Computed values

## Zn7In [Fm-3m]
r²SCAN results
σ_abs/V for a small spherical nanoparticle in water at λ = 400–700 nm: 6.6 μm²/μm³
σ_abs/V for a small spherical nanoparticle in water at λ = 700–1350 nm: 0.22 μm²/μm³

## CeFeSiN [P4/nmm]
r²SCAN results
σ_abs/V for a small spherical nanoparticle in water at λ = 400–700 nm: 17 μm²/μm³
σ_abs/V for a small spherical nanoparticle in water at λ = 700–1350 nm: 6.1 μm²/μm³

## Zr3ZnAl [Cmcm]
r²SCAN results
σ_abs/V for a small spherical nanoparticle in water at λ = 400–700 nm: 12 μm²/μm³
σ_abs/V for a small spherical nanoparticle in water at λ = 700–1350 nm: 3.5 μm²/μm³

## TaFeRuIr [Pmmm]
r²SCAN results
σ_abs/V for a small spherical nanoparticle in water at λ = 400–700 nm: 7.7 μm²/μm³
σ_abs/V for a small spherical nanoparticle in water at λ = 700–1350 nm: 4.3 μm²/μm³